First-principles data

When orthorhombic Sn2Ag5Cu5 [#47] is calculated with SevenNet-0 (machine-learned potential) (remark: without LO-TO splitting), the highest zone-center phonon frequency is 179 cm⁻¹.

When tetragonal ZnMoZr2 [#123] is calculated with DFT (r2SCAN), the electrons per atom (filled shells, Zr 4d) is 3.2, the band centre from the Fermi level (filled shells, Zr 4d) is -1.64 eV, the electrons per atom (filled shells, Mo 4d) is 5.5, the band centre from the Fermi level (filled shells, Mo 4d) is -1.52 eV, the electrons per atom (filled shells, Zn 3d) is 9.9 and the band centre from the Fermi level (filled shells, Zn 3d) is -7.15 eV.

We ran band alignment (HSE06, as a correction to r2SCAN+rVV10) on orthorhombic GaBiO3 (010) [#54] and found that its limiting margin for splitting neutral water by HSE06 at the most stable face is 0.07 eV.

We ran PBEsol + spin-orbit coupling on hexagonal Re3N [#187] and found that its resistivity at 300 K is 14.0 μΩ cm.